First-principles data

Crystal; Space group; System; Method; Remark; Result
ZrPd₅Pt₆; Immm, orthorhombic; -; r²SCAN; -; product of resistivity and electron mean free path along the least favourable axis 12.4 ×10⁻¹⁶ Ω m²
Sr₃Mg₄Si₄; Immm, orthorhombic; -; r²SCAN; -; "principal component of the electric field gradient at the magnesium site -0.51 ×10²¹ V/m²; electric field gradient asymmetry η at the magnesium nucleus 0.81; Mg NQCC (absolute value) 2.44 MHz; highest-frequency Mg NQR line 0.666 MHz"
Ti3Pt3PbSi2; Imm2; -; GGA-PBEsol; doubtful; "⟨ε∞⟩ 19.89; average lattice thermal conductivity at 300 K 12.79 W m⁻¹ K⁻¹; mean κ_lat of the monoisotopic crystal at T = 300 K 12.94 W m⁻¹ K⁻¹; isotropically averaged refractive index n(λ → ∞) 4.460"
TlMnTiTe₃; P2₁/m, monoclinic; -; r²SCAN+rVV10; -; "distance to the convex hull 19 meV atom⁻¹; E_coh per atom 3.67 eV atom⁻¹; density 6.81 g cm⁻³; formation enthalpy with spin-orbit coupling -0.596 eV atom⁻¹"
CaAgSn2; Cmcm; -; r²SCAN; -; "Ag 4d PDOS per atom integrated over occupied states 9.8; centroid of the occupied Ag 4d PDOS (EF = 0) -5.54 eV; Sn 5s PDOS per atom integrated over occupied states 1.5; centroid of the occupied Sn 5s PDOS (EF = 0) -7.63 eV; Sn 5p PDOS per atom integrated over occupied states 3.2; centroid of the occupied Sn 5p PDOS (EF = 0) -2.88 eV"
Al2Ge2O7; P21/c; electrons; HSE06 with spin–orbit coupling; -; "Seebeck coefficient at 600 K and a carrier concentration of 1e+18 cm⁻³ -463 μV K⁻¹; Seebeck coefficient at 600 K and a carrier concentration of 1e+19 cm⁻³ -269 μV K⁻¹; Seebeck coefficient at 600 K and a carrier concentration of 1e+20 cm⁻³ -103 μV K⁻¹"
P21/c La2Si2O7(011) on F-43m AlP(110); -; -; r²SCAN+rVV10 with HSE06 band edges; -; "valence band offset ΔEv (positive if lower in AlP) -2.19 eV; conduction band offset ΔEc (positive if lower in AlP) 2.49 eV"
IrO₂; P4₂/mnm, tetragonal; -; BEEF-vdW; -; Ir spin moment 0.00 Bohr magnetons